- tetragonal intermetallic Ca2NiIr3Sn4 [P-4m2]: r²SCAN volume 21 Å³/atom
- CdSe (11-20) (P6_3mc)/Li3Sb (100) (Fm-3m) heterointerface: r²SCAN+rVV10 with HSE06 band edges valence offset (film less substrate) -1.55 eV, conduction offset (film less substrate) -1.12 eV
- IrS4 [P21/c]: r²SCAN+rVV10 interband ε2 (3 eV) 7.0, interband ε2 (5 eV) 7.0
- YPd4Sn6 [I-42m]: r²SCAN electrons per atom (filled shells, Sn 5p) 2.6, band centre from the Fermi level (filled shells, Sn 5p) -3.30 eV
- tetragonal PtS (platinum sulfide) [P4_2/m], mobile holes (h⁺): HSE06 + SOC Seebeck coefficient at 600 K (doping 1e+18 per cm³) 778 μV/K, Seebeck coefficient at 600 K (doping 1e+19 per cm³) 579 μV/K, Seebeck coefficient at 600 K (doping 1e+20 per cm³) 382 μV/K, Seebeck coefficient at 600 K (doping 1e+21 per cm³) 188 μV/K
- tetragonal SrCoGe (strontium cobalt germanide) [P4/nmm]: r²SCAN+rVV10 shear modulus 24.4 GPa, Young's modulus 57.2 GPa, Poisson ratio 0.17, density 5.06 g/cm³, hydrostatic bulk modulus 25.1 GPa, universal anisotropy index 2.0
- hexagonal intermetallic BaPd3Ag2 [P6/mmm]: r²SCAN interband ε2 (0.5 eV) 14, interband ε2 (0.75 eV) 7.3, interband ε2 (1 eV) 13, interband ε2 (1.25 eV) 21, interband ε2 (1.5 eV) 25, interband ε2 (2 eV) 22
- amorphous Al50Si40La10 oxide: HSE06 (remark: a learned potential made the glass) computed gap with tail states 5.70 eV